formula, space group, system, method, result
rhombohedral ZrY2CaO6, R3, Y-on-Ca antisite defect (YCa), r²SCAN with HSE06 band edges, 0–0 transition energy for hole capture starting from charge state 0 5.34 eV; relaxation energy for hole capture in charge state 0 1.00 eV; mean phonon energy of the q → q + 1 hole-capture transition with q = 0 66 meV; lower bound on the HR factor for hole capture at charge 0 15.2; classical barrier for nonradiative hole capture in charge state 0 4.72 eV; peak photon energy emitted if hole capture by the 0 charge state is radiative 4.34 eV
okayamalite (Ca2SiB2O7), -, La replacing Ca (LaCa), r²SCAN with HSE06 band edges, 0–0 transition energy for hole capture starting from charge state -1 5.87 eV; relaxation energy for hole capture in charge state -1 1.66 eV; mean phonon energy of the q → q + 1 hole-capture transition with q = -1 78 meV; lower bound on the HR factor for hole capture at charge -1 21.4; classical barrier for nonradiative hole capture in charge state -1 2.66 eV; peak photon energy emitted if hole capture by the -1 charge state is radiative 4.21 eV